Simulation summary

crystal, space group, functional, result
Ca3PtGa3Sn2, P-62m, r2SCAN, hull distance 61 meV per atom; atomization energy per atom 3.69 eV/atom; DOS at the Fermi level 0.25 per eV per atom; γ_bare 5.40 mJ/(mol K²); ρ 6.25 g/cm3; ΔEf with SOC -0.686 eV/atom
BaFe4B4, P4_2/n, r2SCAN, hull distance 259 meV per atom; atomization energy per atom 5.08 eV/atom; DOS at the Fermi level 0.24 per eV per atom; γ_bare 5.13 mJ/(mol K²); ρ 6.37 g/cm3